Simulation summary

compound	symmetry	theory	remark	result
MgCa2BaSi2O8	P-3	BLYP	-	cell volume V 184.0 Å³; number of atoms in the cell 14
In3Lu2P5	Pm	r2SCAN+rVV10	-	cell volume V (Z = 8) 1890 Å³
Rh6SrAs4	P-6m2	r2SCAN	-	cell volume V (11 atoms) 174.2 Å³
3R-niobium(IV) selenide	-	GFN1-xTB (tight binding)	doubtful: it relaxed to a cell whose proportions differ from the given one's by over 8%	cell volume V (hexagonal axes) 159.0 Å³; number of formula units Z 3
aluminum oxide bromide	Pca21	rev-vdW-DF2	-	cell volume V 243.6 Å³; number of atoms in the cell 12; volume per atom 20.30 Å³
tantalum monoarsenide	I41md	LDA	-	cell volume V 133.8 Å³; number of atoms in the cell 8; volume per atom 16.72 Å³
V2ZrN	P4/nmm	PBEsol	-	cell volume V (8 atoms) 101.9 Å³
GaInAlSb3	P1	PET-OMAD-S (machine-learned potential)	-	cell volume V (Z = 2) 367.1 Å³; volume per atom 30.59 Å³
YNaRbCsCl6	F-43m	LDA	-	cell volume V (40 atoms) 1108 Å³; volume per atom 27.69 Å³
PbGe7SeTe7	Cm	PET-OMat-S (machine-learned potential)	-	cell volume V (Z = 2) 928.5 Å³
Ga2PdIr2MnTi2	P-4m2	PET-OMat-S (machine-learned potential)	-	cell volume V 113.9 Å³; number of atoms in the cell 8
Ti3MgC	Pm-3m	WC	-	cell volume V (5 atoms) 75.25 Å³
B3P2Sb	P3m1	r2SCAN	-	cell volume V 82.45 Å³; number of formula units Z 1
Co3IrNb2	R-3m	r2SCAN	-	cell volume V (hexagonal axes, 18 atoms) 239.4 Å³; volume per atom 13.30 Å³
NaLaZr2O6	Fm-3m	PBE	-	cell volume V 568.6 Å³; number of atoms in the cell 40
InCo2Ti	Fm-3m	r2SCAN	doubtful	cell volume V 221.5 Å³; number of formula units Z 4
SeO2	P212121	r2SCAN+rVV10	-	cell volume V (Z = 4) 183.1 Å³
Al2Cu2Rh	P3m1	HSE06	-	cell volume V (Z = 1) 72.71 Å³
PtTi3C2	P63/mmc	r2SCAN	-	cell volume V (12 atoms) 145.6 Å³
Ru3Zr2Sc	P-3m1	r2SCAN	-	cell volume V 203.6 Å³; number of atoms in the cell 12
VMnY2O6	P21/c	PBE+U	-	cell volume V (20 atoms) 233.6 Å³; volume per atom 11.68 Å³
Zn2NBr	P3m1	PBE	-	cell volume V (4 atoms) 78.30 Å³; volume per atom 19.58 Å³
K3TlSc2S6	C2/m	HSE06	-	cell volume V 571.9 Å³; number of formula units Z 2; volume per atom 23.83 Å³
IrRuMo4W2	Pmmm	PBEsol	-	cell volume V 120.9 Å³; number of atoms in the cell 8; volume per atom 15.12 Å³